DFT results

Q: What does DFT-r2SCAN give for H₈PbSr₂ (space group C2/m)?
A: The average nearest-neighbor distance at the 6-coordinate Pb site is 1.952 Å.